{"formula": "AlCMo", "sg": "No. 129", "xc": "DFT (PBEsol)", "average volume per atom [Å3/atom]": 12.5}
{"formula": "Tl2Y2PaS6", "sg": "C2/m", "xc": "r²SCAN+rVV10", "N_v at 300 K [cm^-3]": 8.9e+20, "energy separation to the next valence band of the same spin [eV]": 1.66, "energy distance to the opposite-spin VBM [eV]": 1.60}
{"formula": "RbLiPa2S5", "sg": "I4/mcm", "xc": "r2SCAN meta-GGA", "unsigned on-site spin magnetic moment (Pa, w/ SOC) [Bohr magnetons]": 0.73, "net spin magnetic moment including spin–orbit interaction [μB per formula unit]": 1.86}
{"formula": "CoPt2Sc", "sg": "No. 123", "xc": "r2SCAN meta-GGA", "average volume per atom [Å3/atom]": 15.1}
{"formula": "trirutile-type MgO6Ta2", "case": "Cl-for-O substitution (Cl_O), Wyckoff position 4f (0.31, 0.31, 0)", "xc": "r²SCAN with HSE06 band edges", "remark": "further charges may be stable", "unpaired-electron count n_unp at a net charge of +1": 0.00, "unpaired-electron count n_unp at a net charge of 0": 1}
{"formula": "GaSiTi6", "sg": "No. 187", "xc": "r2SCAN meta-GGA", "Wulff shape elongation": 1.05, "flatness of the Wulff construction": 1, "average surface energy of the equilibrium crystal shape [J m-2]": 2.08, "ΔE_f (5 nm particle) [eV/atom]": -0.158, "sphericity of the Wulff shape": 0.96}
{"formula": "Cl8CuGa2", "sg": "No. 14", "xc": "r²SCAN+rVV10", "energy above the hull (EAH) [meV/atom]": 0.0, "cohesive energy E_c [eV/atom]": 3.10, "calculated density [g/cm3]": 2.89}
{"formula": "FePd5S", "sg": "No. 123", "xc": "r2SCAN meta-GGA", "remark": "metallic, and in good metals electrons carry most of the heat", "B/G": 3.14, "longitudinal sound velocity [km/s]": 4.87, "speed of sound (transverse waves) [km/s]": 2.30, "average sound velocity [km/s]": 2.59, "θ_D [K]": 313, "minimum phonon thermal conductivity [W/m·K]": 0.87}
{"formula": "GaInP2S8", "sg": "No. 16", "xc": "r2SCAN meta-GGA", "NLO coefficient d_powder [pm/V]": 2.40, "largest nonlinear optical coefficient d with fundamental and second harmonic polarised in the same direction [pm/V]": 3.28, "Miller's ratio [pm/V]": 0.084}
{"formula": "spinel O4Rh2Zn", "xc": "r2SCAN meta-GGA", "per-atom electron population of the occupied Zn(3d) states": 9.9, "normalized first moment of the occupied Zn 3d projected density of states about the VBM [eV]": -6.05, "per-atom electron population of the occupied Rh(4d) states": 7.3, "normalized first moment of the occupied Rh 4d projected density of states about the VBM [eV]": -2.26, "per-atom electron population of the occupied O(2p) states": 5.0, "normalized first moment of the occupied O 2p projected density of states about the VBM [eV]": -4.87}
{"formula": "Au7Ca", "sg": "No. 225", "xc": "r2SCAN meta-GGA", "mean atoms-in-molecules (AIM) basin volume for Ca [Å3]": 11.3, "mean atoms-in-molecules (AIM) basin volume for Au [Å3]": 19.4}
{"formula": "NbS2", "sg": "No. 160", "case": "freestanding sheet, 2-layer-thick film", "xc": "rVV10", "energy of cleavage [J m-2]": 0.62}